r2SCAN+rVV10 gives Fd-3m Si(100) on I41/a SrZnF4(001) a work of separation (WoS) of 1.17 J m⁻², a closest atomic contact across the interface of 1.66 angstrom and an interface dipole Δ of 0.701 eV.